Task: estimate the DFT (PBEsol) result for SnPbSi$_{2}$O$_{8}$ (No. 35).
Answer: unit cell volume (Z = 2) 246.7 Å³

Task: estimate the SevenNet-l3i5 (machine-learned potential) result for Al$_{4}$AsBi$_{3}$ (No. 160).
Answer: cell volume (hexagonal axes) 744.3 Å³ and number of atoms in the cell 24